Task: estimate the r2SCAN meta-GGA result for Na4CuMn5O10 (space group C2/m).
Answer: volume of the conventional unit cell (Z = 2) 434.4 Å³

Q: What does DFT-LDA give for CaNa2Cl4 (space group Cmmm)?
A: The cell volume is 326.0 Å³ and the number of formula units Z is 2.

Q: What does r2SCAN meta-GGA give for Ti2Mg (space group C2/m)?
A: The volume of the unit cell is 112.9 Å³, the number of formula units Z is 2 and the volume per atom is 18.82 Å³.

Q: What does DFT (PBE) give for CrS2 (space group I-42d)?
A: The conventional cell volume is 293.9 Å³ and the number of atoms in the cell is 12.

Q: What does DFT (PBEsol) give for B2 AlCo (space group Pm-3m)?
A: The unit cell volume (2 atoms) is 22.49 Å³.

Q: What does MACE-MPA-0 (machine-learned potential) give for Cu3Ba2YO7 (space group Pmmm)?
A: The cell volume (Z = 1) is 179.0 Å³.

Q: What does rev-vdW-DF2+U give for PbZn2GeP4 (space group I-4)?
A: The cell volume V (Z = 2) is 354.9 Å³ and the volume per atom is 22.18 Å³.

Task: estimate the r²SCAN+rVV10 result for Na2PtO2 (space group Immm).
Answer: volume of the unit cell (Z = 2) 129.0 Å³

Q: What does AFQMC give for rock-salt KBr (space group Fm-3m)?
A: The unit cell volume is 277.8 Å³ and the number of atoms in the cell is 8.

Q: What does PET-OMat-S (machine-learned potential) give for HfZrTi4N6 (space group P3m1)?
A: The cell volume V is 124.9 Å³, the number of atoms in the cell is 12 and the volume per atom is 10.41 Å³.

Task: estimate the r2SCAN meta-GGA result for AgCo7 (space group Cm).
Answer: unit cell volume (Z = 2) 184.6 Å³

Q: What does DFT (PBEsol) give for V3Zr3N4 (space group R32)?
A: The volume of the conventional unit cell (hexagonal axes, Z = 3) is 352.4 Å³.

Task: estimate the r2SCAN meta-GGA result for tetragonal zircon BiVO4 (space group I41/amd).
Answer: unit cell volume 343.7 Å³ and number of formula units Z 4

Q: What does r2SCAN meta-GGA give for NbGdCaBaO6 (space group P222)?
A: The cell volume (Z = 4) is 577.6 Å³.

Task: estimate the r2SCAN meta-GGA result for K2AgP (space group Cmcm).
Answer: unit cell volume (Z = 4) 449.4 Å³ and volume per atom 28.09 Å³

Q: What does rev-vdW-DF2 give for CoI3 (space group C2/m)?
A: The cell volume is 487.0 Å³ and the number of atoms in the cell is 16.

Task: estimate the DFT (PBEsol) result for Zn2Si2AsP2Sb (space group P1).
Answer: unit cell volume (8 atoms) 170.1 Å³

Task: estimate the r²SCAN+U result for Mo2FeFrO8 (space group C2/m).
Answer: unit cell volume (Z = 2) 467.0 Å³ and volume per atom 19.46 Å³

Q: What does PET-OMat-S+D3(BJ) (machine-learned potential) give for Bi2BrI5 (space group Cm)?
A: The volume of the conventional unit cell is 662.8 Å³ and the number of atoms in the cell is 16.

Q: What does DFT-LDA give for Sn2ZnCdSb4 (space group I-4)?
A: The volume of the unit cell (16 atoms) is 505.6 Å³.

Q: What does MACE-MPA-0 (machine-learned potential) give for Au4Ni (space group I4/m)?
A: The conventional cell volume is 166.4 Å³ and the number of formula units Z is 2.

Task: estimate the r2SCAN meta-GGA result for ScLu3S3O4 (space group Amm2).
Answer: volume of the conventional unit cell 339.5 Å³ and number of formula units Z 2

Task: estimate the MACE-MPA-0+D3(BJ) (machine-learned potential) result for SnSi3O8 (space group C2).
Answer: cell volume 363.2 Å³, number of formula units Z 2 and volume per atom 15.13 Å³

Q: What does DFT (PBEsol) give for CsCl-type MnV?
A: The unit-cell volume is 22.82 Å³, the number of formula units Z is 1 and the volume per atom is 11.41 Å³.

Task: estimate the r²SCAN+rVV10 result for CaSr2Se3 (space group P-3m1).
Answer: unit cell volume 172.9 Å³ and number of formula units Z 1

Q: What does DFT (PBEsol) give for In4Sb3Se (space group Pmm2)?
A: The volume of the conventional unit cell is 215.8 Å³, the number of atoms in the cell is 8 and the volume per atom is 26.98 Å³.

Q: What does r2SCAN meta-GGA give for Pt4KP (space group P4/nbm)?
A: The cell volume (Z = 2) is 241.4 Å³.

Q: What does r2SCAN meta-GGA give for TiMnRhSi (space group F-43m)?
A: The volume of the unit cell is 200.8 Å³ and the number of atoms in the cell is 16.

Task: estimate the r2SCAN meta-GGA result for ZnSnHgSe3 (space group P3m1).
Answer: conventional cell volume (6 atoms) 137.7 Å³ and volume per atom 22.96 Å³

Q: What does DFT (PBE) give for pyrochlore Hf2La2O7?
A: The unit cell volume (Z = 8) is 1271 Å³.

Q: What does r²SCAN+rVV10 give for Be3HgO4 (space group Pna2_1)?
A: The conventional cell volume is 341.8 Å³, the number of atoms in the cell is 32 and the volume per atom is 10.68 Å³.

Task: estimate the r2SCAN meta-GGA result for CaCo2Sn2 (space group I4/mmm).
Answer: unit-cell volume 197.8 Å³ and number of formula units Z 2